DFT results

* Y4Te3Se [Cmmm, #65]: r2SCAN+rVV10 Drude plasma frequency 3.18 eV, square root of the mean-square Fermi velocity 5.01 ×10⁵ m/s, figure of merit ρ_0λ 26.3 ×10⁻¹⁶ Ω m², ω_p,min 2.51 eV, maximum Drude plasma frequency 3.91 eV, resistivity scaling figure of merit ρλ for the best axis 18.7 ×10⁻¹⁶ Ω m²